Calculated properties

## CsGeP in P3m1
DFT (PBEsol) results
formation energy: -0.3 eV per atom

## PbCu16Be7Ge8Te32 in P-4
DFT (PBEsol) results
formation energy: -0.1 eV per atom

## BaCaVF6 in P-31c
r²SCAN+U results
formation energy: -3.8 eV per atom

## C12H16Cl2O2 in P21/c
r²SCAN+rVV10 results
formation energy: -0.2 eV per atom